compound, space group, theory, frequency ω of the strongest infrared-active mode [1/cm], I_IR of the strongest band [km/mol], total integrated IR intensity [km/mol], "ω_LO,max [1/cm]"
Hf3ZrS8, No. 166, r2SCAN+rVV10 and r2SCAN, 154, 6452, 8051, 334
Sn3As4, No. 215, r2SCAN+rVV10 and r2SCAN, 227, 786, 985, 237
B-V2O5, C2/c, r²SCAN, 146, 6422, 17462, 1008
orthorhombic lanthanum scandate, No. 62, r²SCAN, 323, 624, 5597, 653
Ba2BiInSe5, Cmc21, r2SCAN+rVV10 and r2SCAN, 72, 344, 2141, 238
Y2NiF8, No. 12, r2SCAN+U and HSE06, 389, 700, 3235, 663
Sr3CaPtO6, R-3c, r²SCAN, 403, 1175, 6260, 612
Sr5P4, No. 64, r2SCAN+rVV10 and r2SCAN, 180, 1086, 3953, 280
Sr2BiAlS5, Cmc21, r²SCAN, 345, 506, 4236, 500
iridium trifluoride, No. 167, r²SCAN, 543, 575, 914, 601
beta-calcium metaphosphate, -, r²SCAN, 1045, 888, 6438, 1315
CsDyZnTe3, No. 63, r2SCAN+rVV10 and r2SCAN, 105, 239, 796, 197
MnHf(AsO4)2, No. 119, r2SCAN+U and HSE06, 783, 3225, 8651, 941
InTeCl, P21/c, r2SCAN+rVV10 and r2SCAN, 303, 59.0, 477, 317
Y4MgV3O12, No. 2, r2SCAN+U and HSE06, 304, 1580, 20256, 736
Ba3Rh2MoO9, No. 194, r²SCAN, 498, 3624, 16617, 723